compound	space group	case	method	remark	max. power factor/τ (T = 300 K) [×10¹⁰ W/(m K² s)]	max. power factor/τ (T = 600 K) [×10¹⁰ W/(m K² s)]	max. power factor/τ (T = 900 K) [×10¹⁰ W/(m K² s)]
Sc$_2$TeSe$_2$	Immm, #71	n-type carriers	r2SCAN+SOC	The undoped crystal's own electrons and holes change the coefficient by 10 μV/K or more up to 10¹⁹ per cm³ at 900 K, and the second set's often at heavier doping and lower temperature too. Those values hang on the gap, and on giving electrons and holes the same relaxation time. r2SCAN usually makes a gap too narrow. HSE06 gives these bands a gap of 1.16 eV	14	36	63
CaBa$_3$Ge$_2$O$_8$	P-3m1, #164	n-type carriers	r2SCAN+SOC	-	2.7	7.3	13